| Crystal | Symmetry | Functional | Spin contribution to the Cr magnetic moment [μ_B] |
|---|---|---|---|
| C6 Cr23 | Fm-3m, no. 225 | HSEsol | 3.50 |
| Cr2 O12 S3 | R-3, no. 148 | rev-vdW-DF2 | 2.37 |